DFT results

When CsScO2 (space group P4/nmm) is calculated with LDA, the volume of the unit cell is 143.0 Å³, the number of formula units Z is 2 and the volume per atom is 17.88 Å³.

When Pt5Ni4Cu (space group P4/mmm) is calculated with LDA (remark: doubtful), the volume of the unit cell is 125.2 Å³, the number of formula units Z is 1 and the volume per atom is 12.52 Å³.

When CuZr (space group R-3m) is calculated with PBEsol, the volume of the unit cell (hexagonal axes, Z = 3) is 104.5 Å³.

When Ca3As2F4 (space group Pmm2) is calculated with r²SCAN, the volume of the unit cell (18 atoms) is 307.1 Å³ and the volume per atom is 17.06 Å³.

When Al4PAs2Sb (space group Pmm2) is calculated with PBEsol, the volume of the unit cell is 189.9 Å³, the number of formula units Z is 1 and the volume per atom is 23.74 Å³.

We ran PBEsol on RuCoNiCu2Al5 (space group Amm2) and found that its volume of the unit cell is 247.4 Å³ and its number of atoms in the cell is 20.

We ran r2SCAN+rVV10 on Cs2Pu3Se6 (space group C2/m) and found that its volume of the unit cell is 786.5 Å³, its number of formula units Z is 2 and its volume per atom is 35.75 Å³.

We ran r²SCAN on HfMnIr2 (space group Pmmm) and found that its volume of the unit cell is 62.96 Å³, its number of formula units Z is 1 and its volume per atom is 15.74 Å³.

We ran HSE06 on Zr3TiS8 (space group R-3m) and found that its volume of the unit cell (hexagonal axes) is 818.1 Å³ and its number of formula units Z is 3.

When NiAu8 (space group I4/mmm) is calculated with r²SCAN, the volume of the unit cell is 302.9 Å³ and the number of atoms in the cell is 18.

We ran r²SCAN on Hf5Nb3 (space group Pmmn) and found that its volume of the unit cell (Z = 4) is 664.3 Å³.

When scheelite CaWO4 is calculated with SCAN, the volume of the unit cell (24 atoms) is 309.3 Å³.

We ran HSE06 on Sr2Au3Ge (space group R-3m) and found that its volume of the unit cell (hexagonal axes) is 413.5 Å³ and its number of atoms in the cell is 18.

We ran EAM (force field) on Al (space group Fm-3m) and found that its volume of the unit cell is 66.44 Å³, its number of atoms in the cell is 4 and its volume per atom is 16.61 Å³.

When Ga4SbAs3 (space group P-43m) is calculated with LDA, the volume of the unit cell is 187.9 Å³ and the number of formula units Z is 1.

When V2NS (space group P6_3/mmc) is calculated with r²SCAN, the volume of the unit cell is 93.60 Å³ and the number of atoms in the cell is 8.

We ran r²SCAN on Sr2SiO4 (space group Fddd) and found that its volume of the unit cell (56 atoms) is 849.6 Å³ and its volume per atom is 15.17 Å³.

When Nb2Si2CGe3 (space group Cmm2) is calculated with LDA, the volume of the unit cell is 515.2 Å³ and the number of formula units Z is 4.

When Ga2B4As3Sb3 (space group P3m1) is calculated with r2SCAN+SOC, the volume of the unit cell is 226.4 Å³ and the number of atoms in the cell is 12.

We ran r²SCAN on α-Y2Si2O7 (space group P-1) and found that its volume of the unit cell is 525.8 Å³, its number of atoms in the cell is 44 and its volume per atom is 11.95 Å³.

When Zr5Ge3 (space group P6_3/mcm) is calculated with r2SCANh, the volume of the unit cell (Z = 2) is 316.0 Å³.

When B3PSb2 (space group P3m1) is calculated with HISS+SOC, the volume of the unit cell is 93.19 Å³ and the number of atoms in the cell is 6.

When TiWN (space group P3m1) is calculated with PBE, the volume of the unit cell (3 atoms) is 36.84 Å³.

When ScVO3 (space group R-3) is calculated with r²SCAN, the volume of the unit cell (hexagonal axes) is 326.1 Å³ and the number of formula units Z is 6.